DFT results

La3MgAlS7 (P6_3) was studied in r²SCAN+rVV10, where its cell volume V (Z = 2) equals 547.9 Å³.
Within r2SCAN, Al3C2 (R-3m) is found to have a cell volume V (hexagonal axes) of 1798 Å³ and a number of atoms in the cell of 150.
InBr (Cmcm) was studied in PET-OMat-S (machine-learned potential), where its cell volume V equals 272.8 Å³ and its number of atoms in the cell equals 8.
Within PBEsol, CsAu2Cl3 (Cmcm) is found to have a cell volume V of 695.5 Å³ and a number of formula units Z of 4.
C14H10P2 (P21/c) was studied in r²SCAN+D3(BJ), where its cell volume V (52 atoms) equals 573.7 Å³.
Within r²SCAN+rVV10, BiMnSe2Br (C2/m) is found to have a cell volume V of 512.4 Å³ and a number of formula units Z of 4.
CoPd3Ni3 (R3m) was studied in PBEsol, where its cell volume V (hexagonal axes, Z = 3) equals 260.4 Å³.
Within PET-OMat-S (machine-learned potential), Mg2Au4Se5S3 (P1) is found to have a cell volume V (14 atoms) of 304.8 Å³ and a volume per atom of 21.77 Å³.